DFT results

Calculations on FeC2N2SeS (space group #8) with r2SCAN+rVV10 (remark: not the ground state) yield a net magnetic moment per formula unit of 4.00 μB. Calculations on PbRb2F6 (space group #63) with r2SCAN+rVV10 yield a net magnetic moment per formula unit of 0.00 μB.